Calculated properties

HSE06+SOC gives conduction electrons in Li$_{2}$BaMg$_{2}$Si$_{2}$ [R-3m] a Seebeck coefficient α for a doping density of 1e+18/cm³ at 600 K of -38 μV/K, a Seebeck coefficient α for a doping density of 1e+19/cm³ at 600 K of -53 μV/K, a Seebeck coefficient α for a doping density of 1e+20/cm³ at 600 K of -129 μV/K and a Seebeck coefficient α for a doping density of 1e+21/cm³ at 600 K of -56 μV/K.
r2SCAN+SOC predicts that conduction electrons in MgP$_{2}$ [P4$_{3}$2$_{1}$2] has a Seebeck coefficient α for a doping density of 1e+18/cm³ at 600 K of -604 μV/K, a Seebeck coefficient α for a doping density of 1e+19/cm³ at 600 K of -406 μV/K, a Seebeck coefficient α for a doping density of 1e+20/cm³ at 600 K of -213 μV/K and a Seebeck coefficient α for a doping density of 1e+21/cm³ at 600 K of -72 μV/K.
r2SCAN+SOC gives holes in Ba$_{4}$P$_{2}$O [Cmce] (remark: The undoped crystal's own electrons and holes change the coefficient by 10 μV/K or more up to 10¹⁸ per cm³ at 900 K, and the second set's often at heavier doping and lower temperature too. Those values hang on the gap, and on giving electrons and holes the same relaxation time. r2SCAN usually makes a gap too narrow. HSE06 gives these bands a gap of 1.58 eV) a Seebeck coefficient α for a doping density of 1e+18/cm³ at 600 K of 705 μV/K, a Seebeck coefficient α for a doping density of 1e+19/cm³ at 600 K of 507 μV/K, a Seebeck coefficient α for a doping density of 1e+20/cm³ at 600 K of 311 μV/K and a Seebeck coefficient α for a doping density of 1e+21/cm³ at 600 K of 131 μV/K.
r2SCAN+SOC gives conduction electrons in La$_{5}$GaTe$_{8}$ [I-4] (remark: The undoped crystal's own electrons and holes change the coefficient by 10 μV/K or more up to 10¹⁸ per cm³ at 900 K, and the second set's often at heavier doping and lower temperature too. Those values hang on the gap, and on giving electrons and holes the same relaxation time. r2SCAN usually makes a gap too narrow. HSE06 gives these bands a gap of 1.38 eV) a Seebeck coefficient α for a doping density of 1e+18/cm³ at 600 K of -567 μV/K, a Seebeck coefficient α for a doping density of 1e+19/cm³ at 600 K of -373 μV/K, a Seebeck coefficient α for a doping density of 1e+20/cm³ at 600 K of -206 μV/K and a Seebeck coefficient α for a doping density of 1e+21/cm³ at 600 K of -115 μV/K.
HSE06+SOC gives conduction electrons in Te$_{2}$SO$_{7}$ [Pmn2$_{1}$] a Seebeck coefficient α for a doping density of 1e+18/cm³ at 600 K of -706 μV/K, a Seebeck coefficient α for a doping density of 1e+19/cm³ at 600 K of -508 μV/K, a Seebeck coefficient α for a doping density of 1e+20/cm³ at 600 K of -314 μV/K and a Seebeck coefficient α for a doping density of 1e+21/cm³ at 600 K of -141 μV/K.
HSE06+SOC predicts that conduction electrons in ScI$_{3}$ [R-3] has a Seebeck coefficient α for a doping density of 1e+18/cm³ at 600 K of -784 μV/K, a Seebeck coefficient α for a doping density of 1e+19/cm³ at 600 K of -585 μV/K, a Seebeck coefficient α for a doping density of 1e+20/cm³ at 600 K of -387 μV/K and a Seebeck coefficient α for a doping density of 1e+21/cm³ at 600 K of -188 μV/K.
r2SCAN+SOC gives electrons in Ba3ZnTa2O9 [P-3m1] a Seebeck coefficient α for a doping density of 1e+18/cm³ at 600 K of -636 μV/K, a Seebeck coefficient α for a doping density of 1e+19/cm³ at 600 K of -440 μV/K, a Seebeck coefficient α for a doping density of 1e+20/cm³ at 600 K of -259 μV/K and a Seebeck coefficient α for a doping density of 1e+21/cm³ at 600 K of -135 μV/K.
HSE06+SOC predicts that conduction electrons in tetragonal scheelite LuNbO$_{4}$ has a Seebeck coefficient α for a doping density of 1e+18/cm³ at 600 K of -814 μV/K, a Seebeck coefficient α for a doping density of 1e+19/cm³ at 600 K of -616 μV/K, a Seebeck coefficient α for a doping density of 1e+20/cm³ at 600 K of -418 μV/K and a Seebeck coefficient α for a doping density of 1e+21/cm³ at 600 K of -220 μV/K.
r2SCAN+SOC gives conduction electrons in ScNbS$_{4}$ [C2/m] (remark: The undoped crystal's own electrons and holes change the coefficient by 10 μV/K or more up to 10¹⁹ per cm³ at 300 K, up to 10²⁰ at 600 K and up to 10²⁰ at 900 K, and the second set's often at heavier doping and lower temperature too. Those values hang on the gap, and on giving electrons and holes the same relaxation time. r2SCAN usually makes a gap too narrow. HSE06 gives these bands a gap of 0.32 eV) a Seebeck coefficient α for a doping density of 1e+18/cm³ at 600 K of -24 μV/K, a Seebeck coefficient α for a doping density of 1e+19/cm³ at 600 K of -34 μV/K, a Seebeck coefficient α for a doping density of 1e+20/cm³ at 600 K of -105 μV/K and a Seebeck coefficient α for a doping density of 1e+21/cm³ at 600 K of -68 μV/K.
HSE06+SOC gives conduction electrons in BaSrOTe [P4/nmm] a Seebeck coefficient α for a doping density of 1e+18/cm³ at 600 K of -477 μV/K, a Seebeck coefficient α for a doping density of 1e+19/cm³ at 600 K of -282 μV/K and a Seebeck coefficient α for a doping density of 1e+20/cm³ at 600 K of -112 μV/K.
HSE06+SOC predicts that holes in SrBiO3 [R3] (remark: The holes are so heavy that they may hop rather than move in bands, which the calculation assumes) has a Seebeck coefficient α for a doping density of 1e+18/cm³ at 600 K of 846 μV/K, a Seebeck coefficient α for a doping density of 1e+19/cm³ at 600 K of 647 μV/K, a Seebeck coefficient α for a doping density of 1e+20/cm³ at 600 K of 448 μV/K and a Seebeck coefficient α for a doping density of 1e+21/cm³ at 600 K of 246 μV/K.
HSE06+SOC gives holes in BiZrO$_{4}$ [P-1] a Seebeck coefficient α for a doping density of 1e+18/cm³ at 600 K of 767 μV/K, a Seebeck coefficient α for a doping density of 1e+19/cm³ at 600 K of 569 μV/K, a Seebeck coefficient α for a doping density of 1e+20/cm³ at 600 K of 370 μV/K and a Seebeck coefficient α for a doping density of 1e+21/cm³ at 600 K of 170 μV/K.
r2SCAN+SOC gives conduction electrons in alpha-BiAsO$_{4}$ a Seebeck coefficient α for a doping density of 1e+18/cm³ at 600 K of -669 μV/K, a Seebeck coefficient α for a doping density of 1e+19/cm³ at 600 K of -471 μV/K, a Seebeck coefficient α for a doping density of 1e+20/cm³ at 600 K of -277 μV/K and a Seebeck coefficient α for a doping density of 1e+21/cm³ at 600 K of -104 μV/K.
r2SCAN+SOC gives holes in palladinite (PdO) (remark: The undoped crystal's own electrons and holes change the coefficient by 10 μV/K or more up to 10²¹ per cm³ at 300 K, up to 10²¹ at 600 K and up to 10²¹ at 900 K, and the second set's often at heavier doping and lower temperature too. Those values hang on the overlap, and on giving electrons and holes the same relaxation time. r2SCAN can close a real gap) a Seebeck coefficient α for a doping density of 1e+18/cm³ at 600 K of 24 μV/K, a Seebeck coefficient α for a doping density of 1e+19/cm³ at 600 K of 24 μV/K, a Seebeck coefficient α for a doping density of 1e+20/cm³ at 600 K of 29 μV/K and a Seebeck coefficient α for a doping density of 1e+21/cm³ at 600 K of 59 μV/K.
r2SCAN+SOC predicts that holes in SrBi6O4(PO4)4 [P-1] (remark: The holes are so heavy that they may hop rather than move in bands, which the calculation assumes) has a Seebeck coefficient α for a doping density of 1e+18/cm³ at 600 K of 779 μV/K, a Seebeck coefficient α for a doping density of 1e+19/cm³ at 600 K of 581 μV/K, a Seebeck coefficient α for a doping density of 1e+20/cm³ at 600 K of 382 μV/K and a Seebeck coefficient α for a doping density of 1e+21/cm³ at 600 K of 184 μV/K.
HSE06+SOC predicts that holes in defect chalcopyrite HgAl$_{2}$S$_{4}$ has a Seebeck coefficient α for a doping density of 1e+18/cm³ at 600 K of 814 μV/K, a Seebeck coefficient α for a doping density of 1e+19/cm³ at 600 K of 616 μV/K, a Seebeck coefficient α for a doping density of 1e+20/cm³ at 600 K of 417 μV/K and a Seebeck coefficient α for a doping density of 1e+21/cm³ at 600 K of 219 μV/K.